When rhombohedral La₂FeRhO₆ (No. 148) is calculated with r2SCAN+U, the mass per unit volume is 7.22 g/cm^3 and the decomposition energy (negative if stable) is 9 meV/atom.
We ran DFT-r2SCAN on monoclinic K₂Mn₇S₈ (No. 5) and found that its maximum on-site magnetic moment is 4.00 Bohr magnetons and its saturation magnetisation μ_0M_s is 0.13 T.
When orthorhombic TaWAl₆ (No. 65) is calculated with PW91, the ΔHf is -0.2 eV per atom.
We ran DFT-HSE06 on cubic K₂TlBiCl₆ (No. 225) and found that its theoretical direct band gap is 2.44 eV and its theoretical band gap with SOC is 1.08 eV.